Simulation summary

formula, symmetry, functional, HSE06 minimum same-k energy spacing from the lowest conduction band to the next near the conduction band minimum (up to 5 eV) [eV]
monoclinic LaV3O9, P21/m, HSE06, 0.04